DFT results

La2Te (I4/mmm) was studied in PBEsol, where its net spin moment equals 0.00 μB per atom.
ZnSb2F8 (P21/c) was studied in optB86b-vdW, where its net spin moment equals 0.00 μB per atom.
CuMnO2 (C2/m) was studied in PBE (remark: in its own antiferromagnetic order), where its net spin moment equals 0.00 μB per atom.
Within LDA, Mn3Co4Ni5 (Pmm2) is found to have a net spin moment of 0.88 μB per atom.